formula & space group & method & computed band gap with spin-orbit coupling [eV] \\
\hline
monoclinic BiSn₅Se₆ & C2/m, no. 12 & r²SCAN+rVV10 & 0.00 \\